Calculated properties

## trigonal BeCrO4 in P3_121, trigonal
DFT-r2SCAN results
calculated direct band gap: 2.89 eV

## trigonal Na2Sn2Se3 in P-3m1, trigonal
DFT-HSE06 results
calculated direct band gap: 0.88 eV